Calculated properties

[r²SCAN] Au5Ni in Cmmm: formation energy = 0.07 eV/atom
[r²SCAN] Cu2KO12Rh6 in C2/m: formation energy = -0.90 eV/atom
[r²SCAN] Fe16Hf3SbTi4 in P-43m: formation energy = -0.22 eV/atom
[r²SCAN] CaIrNi4 in Cmmm: formation energy = -0.13 eV/atom
[r²SCAN+rVV10] CsCdAuS2 in Cmme: formation energy = -0.88 eV/atom
[r²SCAN+rVV10] As3Ba4 in I-43d: formation energy = -1.32 eV/atom
[r²SCAN+rVV10] AlRbS4U in P-1: formation energy = -1.61 eV/atom
[HSE06] Ag2TlGaO4 in P-3m1: formation energy = -0.76 eV/atom
[r²SCAN] B4HfMn in Pbam: formation energy = -0.67 eV/atom
[r²SCAN+U] LaMnO6Po in C2/c: formation energy = -2.03 eV/atom
[r²SCAN+rVV10] Cs2Rh3RuSb4 in Cm: formation energy = -0.51 eV/atom
[r²SCAN] BeCe2Rh3 in R-3m: formation energy = -0.76 eV/atom
[PBEsol] Ba3Y in Fm-3m: formation energy = 0.19 eV/atom
[r²SCAN] FeRu3Si2 in P4/mmm: formation energy = -0.47 eV/atom
[PBEsol] Cs2K3NaH4Br2 in Amm2: formation energy = -0.73 eV/atom
[PBEsol] GeMg2Sb4Si in I-4: formation energy = -0.03 eV/atom
[r²SCAN] FePdW2 in P-1: formation energy = -0.02 eV/atom
[r²SCAN] CoNi3O7 in P-1: formation energy = -0.98 eV/atom
[r²SCAN] BaCuPt2 in R3m: formation energy = -0.56 eV/atom
[r²SCAN] HHoO12P4 in P21/c: formation energy = -2.51 eV/atom
[r²SCAN] Mg2CuInS4 in I-42m: formation energy = -1.15 eV/atom
[r²SCAN+rVV10] Bi4CuTe7 in P-3m1: formation energy = -0.18 eV/atom
[r²SCAN] AsMgScY2 in P4/mmm: formation energy = -0.51 eV/atom
[r²SCAN] AgAuLa4N in Cmcm: formation energy = -0.75 eV/atom